Y3RhTe (P21/m) was studied in r2SCAN+rVV10, where its D(E_F) equals 0.66 per eV per atom.
Within r2SCAN, Hf3TiSb2 (Immm) is found to have a D(E_F) of 0.36 per eV per atom.
Sr2IrC (Immm) was studied in r2SCAN+rVV10, where its D(E_F) equals 0.52 per eV per atom.
CaPdAu4 (F-43m) was studied in r2SCAN, where its D(E_F) equals 0.23 per eV per atom.
Within r2SCAN, TiMnFeGe (F-43m) is found to have a D(E_F) of 0.47 per eV per atom.
Sc2IrPd3Sn4 (P-4m2) was studied in r2SCAN, where its D(E_F) equals 0.62 per eV per atom.
Mg2Zr (Cmcm) was studied in r2SCAN, where its D(E_F) equals 0.66 per eV per atom.
Within r2SCAN+rVV10, Sr8Bi5Te (I-4) is found to have a D(E_F) of 0.51 per eV per atom.
Within r2SCAN, LaNiSi (P-6m2) is found to have a D(E_F) of 0.73 per eV per atom.
ThAl2 (P6/mmm) was studied in r2SCAN, where its D(E_F) equals 0.15 per eV per atom.
Sn3GeTe4 (P4/mmm) was studied in r2SCAN+rVV10, where its D(E_F) equals 0.008 per eV per atom.
Within r2SCAN, Hf4CP2N (P-3m1) is found to have a D(E_F) of 0.33 per eV per atom.